Simulation summary

Formula & Space group & Case & Functional & Remark & Result & observed \\
\hline
Mg3Cd3Se5Te & P3m1 & - & PET-OMAD-S (machine-learned potential) & - & volume 28.1 Å³ per atom & - \\
KNa$_{2}$AsS$_{4}$ & I$\bar{4}$2m, tetragonal & - & r²SCAN+rVV10 & - & nearest neighbours (As–S) 2.17 Å; nearest neighbours (Na–S) 2.73 Å; nearest neighbours (K–S) 3.34 Å & - \\
Cs$_{2}$TeI$_{6}$ & Fm$\bar{3}$m, cubic & - & r²SCAN+rVV10 & - & elastic constant (C11) 20.7 GPa; elastic constant (C12) 10.7 GPa; elastic constant (C44) 9.7 GPa & - \\
Zn$_{2}$SnSiAs$_{4}$ & I$\bar{4}$2m, tetragonal & - & HSE06 & - & formation energy -0.26 eV per atom & - \\
RbBeNbO$_{4}$ & P31c, trigonal & - & r2SCAN & - & bulk modulus 40 GPa & - \\
HfNiAl2 & P4/mmm & - & r2SCAN & - & permittivity at 633 nm (ε1) -0.28; permittivity at 633 nm (ε2) 18 & - \\
karelianite (V$_{2}$O$_{3}$) & - & point defect Sn$_{\mathrm{V}}$, sublattice concentration 1/16 & r2SCAN & - & substitution energy 3.31 eV & - \\
CaCoAs$_{2}$O$_{7}$ & P2$_{1}$/c, monoclinic & - & r²SCAN+U shifted to the HSE06 gap & - & onset of direct absorption at 1 per μm 4.63 eV; calculated onset above band gap 0.59 eV; onset of direct absorption at 10 per μm 5.68 eV; direct absorption at 589 nm 0.00 per μm; efficiency of an ideal solar cell 0.5 μm thick by direct absorption 0.0 % & - \\
hexagonal WSe$_{2}$(0001) covered by orthorhombic InGaN$_{2}$(110) [wurtzite (10-10)], fit 2 & - & - & r²SCAN+rVV10 & - & work of separation 0.587 J/m²; shortest distance across 2.82 Å; interface dipole 0.538 eV & - \\
Li2Mg2(SO4)3 & Pbcn & Mg vacancy & r²SCAN with HSE06 band edges & - & unpaired electrons (charge -1) 1; unpaired electrons (charge -2) 0.00 & - \\
amorphous Ge$_{37}$Sb$_{5}$Se$_{58}$ & - & - & r²SCAN+rVV10 & a learned potential made the glass; its conductivities tend to be high & Cahill-Pohl minimum thermal conductivity at 300 K 0.32 W/(m K); Cahill-Pohl minimum thermal conductivity at high temperature 0.32 W/(m K); longitudinal speed of sound 2.56 km/s; transverse speed of sound 1.42 km/s & - \\
FeRuSi$_{2}$ & P2$_{1}$, monoclinic & - & r2SCAN & - & magnetic moment 0.00 μB per atom & - \\
LaAuSnTe$_{3}$ & P2$_{1}$/m, monoclinic & - & r²SCAN+rVV10 & - & elastic constant (C46) -1.1 GPa & - \\
PdTiO4 & I41md & Ni on Ti's site & r²SCAN with HSE06 band edges & further charges may be stable & zero phonon line (hole capture at charge -1) 1.26 eV; relaxation energy (hole capture at charge -1) 0.32 eV; mean phonon energy (hole capture at charge -1) 67 meV; lower bound on the Huang Rhys factor (hole capture at charge -1) 4.8; classical barrier to nonradiative capture (hole capture at charge -1) 0.68 eV; emission peak if radiative (hole capture at charge -1) 0.94 eV & - \\
Cs$_{2}$HfS$_{3}$ & Cmcm, orthorhombic & - & r2SCAN & - & lattice thermal conductivity along a at 300 K by the Boltzmann equation in r2SCAN 0.39 W/(m K); lattice thermal conductivity along b at 300 K by the Boltzmann equation in r2SCAN 0.46 W/(m K); lattice thermal conductivity along c at 300 K by the Boltzmann equation in r2SCAN 1.15 W/(m K); free path beyond which half of the heat is carried at 300 K by the Boltzmann equation in r2SCAN 4.5 nm; mean lattice thermal conductivity with one isotope of each element at 300 K by the Boltzmann equation in r2SCAN 0.67 W/(m K); share of the heat-carrying phonons' scattering that is by four-phonon collisions at 300 K by the Boltzmann equation in r2SCAN 19.7 % & - \\
Mg3Ag4Zn4 & I4/mmm & - & r2SCAN & - & nearest neighbours (Ag–Zn) 2.70 Å; nearest neighbours (Zn–Zn) 2.70 Å; nearest neighbours (Mg–Zn) 2.83 Å; nearest neighbours (Mg–Ag) 2.84 Å & - \\
Y$_{2}$BiO$_{5}$ & P2$_{1}$/c, monoclinic & - & r²SCAN+rVV10 & - & density 6.64 g/cm³; energy above competing phases 115 meV/atom; cohesive energy 6.00 eV/atom & - \\
KTl$_{3}$U$_{2}$Te$_{6}$ & C2/m, monoclinic & - & r²SCAN+rVV10 & - & electron effective mass 5.60 electron masses & - \\
AlAs0.3125Sb0.6875/InAs on AlAs0.3125Sb0.6875(001) & - & - & HSE06 with spin–orbit coupling & - & electron barrier from the first layer into the second -1.216 eV; hole barrier from the first layer into the second 0.033 eV; calculated first layer's gap 1.495 eV; calculated second layer's gap 0.312 eV & - \\
CsKRhF$_{6}$ & P3m1, trigonal & - & r2SCAN & - & volume 16.9 Å³ per atom & - \\
KCu(SO$_{4}$)$_{2}$ & C2/m, monoclinic & - & r²SCAN shifted to the HSE06 gap & - & calculated onset above band gap 0.18 eV; onset of direct absorption at 10 per μm 2.07 eV; efficiency of an ideal solar cell 0.5 μm thick by direct absorption 21.5 % & - \\
In$_{2}$Ti$_{2}$O$_{7}$ & C2/m, monoclinic & - & r²SCAN with spin–orbit coupling & - & valence spin splitting 0.00 meV; valence spin splitting coefficient α 0.00 eV Å; conduction spin splitting 0.00 meV; conduction spin splitting coefficient α 0.00 eV Å & - \\
LaCuOSe & P4/nmm, tetragonal & - & r2SCAN & - & electron density of states mass 0.83 m_e; effective density of conduction states at 300 K 1.9e+19 per cm³; distance to the next conduction band 0.22 eV; hole mass 0.87 m_e; hole density of states mass 2.0 m_e; effective density of valence states at 300 K 7.1e+19 per cm³ & LaCuOSe (P4/nmm): hole mass 1.6 m_e (1.7e+21 carriers per cm³, 298 K, Mg-doped, degenerate p-type, epitaxial film, free-carrier absorption) \\
tetragonal WO$_{3}$(001) covered by cubic TiRu(111) & - & - & r²SCAN+rVV10 & - & shortest distance across 1.99 Å; interface dipole -2.62 eV & - \\